Simulation summary

According to r2SCAN+rVV10, CuIn₂Se₃S in P1 has a ρλ along the worst axis of 27.4 ×10⁻¹⁶ Ω m².
According to r2SCAN+rVV10, 1T-NiTe2 in P-3m1 has a ρλ along the worst axis of 14.2 ×10⁻¹⁶ Ω m².
At the r2SCAN level, CaCo2Ga in Pmma shows a ρλ along the worst axis of 23.0 ×10⁻¹⁶ Ω m² and a spin polarization of the current of 60 %.
According to r2SCAN, Sr2CaZn4Ga3 in P-4m2 has a ρλ along the worst axis of 20.1 ×10⁻¹⁶ Ω m².
At the r2SCAN level, Ca₂Ag₄Ga₅ in Immm shows a ρλ along the worst axis of 35.2 ×10⁻¹⁶ Ω m².
At the r2SCAN level, Sr₃Sn₂Ge₂ in Immm shows a ρλ along the worst axis of 72.9 ×10⁻¹⁶ Ω m².
At the r2SCAN level, Ba₂AuZn₃Sn₄ in P4̄m2 shows a ρλ along the worst axis of 37.3 ×10⁻¹⁶ Ω m².
According to r2SCAN, Fe₃Rh₃Pd₂ in Immm has a ρλ along the worst axis of 17.7 ×10⁻¹⁶ Ω m² and a spin polarization of the current of 68 %.
At the r2SCAN level, ScMnCu4Ga2 in P4/mmm shows a ρλ along the worst axis of 17.0 ×10⁻¹⁶ Ω m² and a spin polarization of the current of 5 %.
At the r2SCAN level, La4Cu in I4/m shows a ρλ along the worst axis of 19.6 ×10⁻¹⁶ Ω m².
According to r2SCAN, Y₂Pt₆B in P3̄m1 has a ρλ along the worst axis of 52.7 ×10⁻¹⁶ Ω m².
According to r2SCAN, Y5Cu2Bi in I4/mcm has a ρλ along the worst axis of 28.1 ×10⁻¹⁶ Ω m².
According to r2SCAN, La₂CoPt₃Si₄ in P4̄m2 has a ρλ along the worst axis of 45.8 ×10⁻¹⁶ Ω m².
At the r2SCAN level, Ta₄NiSi in I422 shows a ρλ along the worst axis of 39.5 ×10⁻¹⁶ Ω m².
At the r2SCAN level, Sr₂RuCuN in P4/mmm shows a ρλ along the worst axis of 54.7 ×10⁻¹⁶ Ω m².
At the r2SCAN level, Pd₆SnTe in P4/mmm shows a ρλ along the worst axis of 20.5 ×10⁻¹⁶ Ω m².
At the r2SCAN level, V2Ni5Pt2 in P-1 shows a ρλ along the worst axis of 20.6 ×10⁻¹⁶ Ω m².
According to r2SCAN, D022-MgAl₃ has a ρλ along the worst axis of 6.86 ×10⁻¹⁶ Ω m².
According to r2SCAN+rVV10, Y₅BiSb₄ in Immm has a ρλ along the worst axis of 73.1 ×10⁻¹⁶ Ω m².
At the r2SCAN level, RuAsO₄ in I4₁md shows a ρλ along the worst axis of 240 ×10⁻¹⁶ Ω m².
At the r2SCAN level, Mg₅PdCu₄ in P4/mmm shows a ρλ along the worst axis of 10.9 ×10⁻¹⁶ Ω m².
According to r2SCAN, Sr6RhAg in P-31c has a ρλ along the worst axis of 58.3 ×10⁻¹⁶ Ω m².
According to r2SCAN, Zr₈Sb in I4/mmm has a ρλ along the worst axis of 17.9 ×10⁻¹⁶ Ω m².
At the r2SCAN level, shandite-type Ni₃Sn₂S₂ shows a ρλ along the worst axis of 34.6 ×10⁻¹⁶ Ω m².
According to r2SCAN, Zr₄IrAu in P4/mmm has a ρλ along the worst axis of 35.0 ×10⁻¹⁶ Ω m².
At the r2SCAN level, YNiP in P6₃/mmc shows a ρλ along the worst axis of 19.3 ×10⁻¹⁶ Ω m².
At the r2SCAN level, Zr₄RhCu₃ in R3̄m shows a ρλ along the worst axis of 15.5 ×10⁻¹⁶ Ω m².
At the r2SCAN level, LaCoZnGa2 in P4/mmm shows a ρλ along the worst axis of 163 ×10⁻¹⁶ Ω m².
At the r2SCAN level, Ta2Rh5Al in Pbam shows a ρλ along the worst axis of 79.5 ×10⁻¹⁶ Ω m².
According to r2SCAN, Y₂TiPd₉ in P4/mmm has a ρλ along the worst axis of 21.9 ×10⁻¹⁶ Ω m².
At the r2SCAN level, Ba8RhPt2Zn in P2/m shows a ρλ along the worst axis of 72.2 ×10⁻¹⁶ Ω m² and a spin polarization of the current of 9 %.
According to r2SCAN, Zr2ZnGa3 in R-3m has a ρλ along the worst axis of 19.7 ×10⁻¹⁶ Ω m² and a spin polarization of the current of 9 %.